First-principles data

## Pr3Si2S8Br (C2/c), (100) face
DFT (r2SCAN) results
surface energy: 0.5 J/m2

## CuSi2P3 (Imm2), (100) face, top layer CuSi2P3, then CuSi2P3
DFT (r2SCAN) results
surface energy: 0.9 J/m2

## MgNiGe (Pnma), (100) face, spin-restricted
DFT (r2SCAN) results
surface energy: 1.2 J/m2

## Zr4PtSi4 (Amm2), (102) surface
DFT (r2SCAN) results
surface energy: 2.1 J/m2

## orthorhombic inverse perovskite Sr3SiO, (001) face
r²SCAN+rVV10 results
surface energy: 0.8 J/m2

## Ti2Co3Ge (P63/mmc), (10-10) face, t_film = 8.3 Å
hybrid DFT (HSE06) results
remark: doubtful: it includes the strain energy of another functional's geometry
surface energy: 2.7 J/m2

## LuBO3 (P63/m), (10-10) surface
DFT (r2SCAN) results
surface energy: 1.1 J/m2

## Pb4TiO6 (Cc), (100) face
DFT (r2SCAN) results
remark: perhaps lowered by a distortion
surface energy: 0.2 J/m2

## HgZnSeS (R3m), (01-18) face
r²SCAN+rVV10 results
surface energy: 0.5 J/m2

## Ba4RhPd3 (P-3m1), (0001) face
DFT (r2SCAN) results
surface energy: 0.7 J/m2

## Rb2BaO2 (P21/c), (100) surface
DFT (r2SCAN) results
surface energy: 0.3 J/m2

## MgZn2-type TiZn2, (10-10) face, t_film = 13.0 Å
PET-OMat-S (machine-learned potential) results
surface energy: 1.5 J/m2

## W5N6 (P63/mcm), (11-21) face
DFT (r2SCAN) results
surface energy: 2.8 J/m2

## Zr6FeTe2 (P-62m), (21-30) face
DFT (r2SCAN) results
surface energy: 1.3 J/m2

## Cs2HfTe3 (C2/c), (100) face
DFT (r2SCAN) results
surface energy: 0.2 J/m2

## MgHgTe2 (R-3m), (10-11) face
r²SCAN+rVV10 results
surface energy: 0.3 J/m2

## Rh8Pd (I4/mmm), (110) face, t_film = 11.4 Å
DFT (PBEsol) results
surface energy: 2.9 J/m2

## WSb14O24 (P1), (100) surface
DFT (r2SCAN) results
surface energy: 0.1 J/m2

## ZrW3Zn (P4mm), (001) surface
DFT (r2SCAN) results
surface energy: 1.6 J/m2

## C12H8FeN10 (C2/m), (100) face, top layer H, then H, C, C, CH, N and C
r²SCAN+rVV10 results
surface energy: 0.2 J/m2

## Ti2GaGe3 (C222), (311) face
DFT (r2SCAN) results
surface energy: 1.4 J/m2

## RbTl3Cr2V2Cl12 (Pm), (210) face
DFT (r2SCAN) results
remark: may be polar
surface energy: 0.2 J/m2

## cubic VFeSb, (111) face
DFT (r2SCAN) results
surface energy: 1.6 J/m2

## Ca16TiGe15N32 (I-4), (110) face
DFT (r2SCAN) results
surface energy: 1.4 J/m2

## PtSnI6 (R-3), (2-1-16) surface
r²SCAN+rVV10 results
surface energy: 0.3 J/m2

## BaYBi (I4/mmm), (100) face, t_film = 7.3 Å
PET-OMAD-S (machine-learned potential) results
surface energy: 0.6 J/m2

## Sr4YIn5 (P4/mmm), (110) surface, ending in Sr4YIn5 over Sr4YIn5
DFT (r2SCAN) results
surface energy: 0.7 J/m2

## Co10GeB3 (Fm-3m), (110) face
DFT (r2SCAN) results
surface energy: 2.4 J/m2

## Sc3Zn2Ga (P4/mmm), (110) surface, 4.7 Å film
r²SCAN+SOC results
surface energy: 1.4 J/m2

## 4H-SiC (P63mc), (0001) face
r²SCAN+rVV10 results
remark: may be polar
surface energy: 4.5 J/m2
measured: SiC (phase not stated): mean surface energy 2.8 J/m² (ceramic)

## BiInSe2 (P4/mmm), (103) face
r²SCAN+rVV10 results
surface energy: 0.3 J/m2

## Hf2NiGa3 (R-3m), (21-31) surface, no spin
DFT (PBEsol) results
surface energy: 1.9 J/m2